DFT results

Within r2SCAN, the Mg-Ag-Au compound Mg$_5$Ag$_6$Au (space group Immm) is found to have an energy above hull of 56 meV/atom, a cohesive energy of 2.64 eV/atom, a states at Fermi level of 0.28 per eV per atom, an unenhanced Sommerfeld coefficient of 7.9 mJ/(mol K²), a density of 7.54 g/cm³ and a formation energy with spin-orbit coupling of -0.205 eV/atom.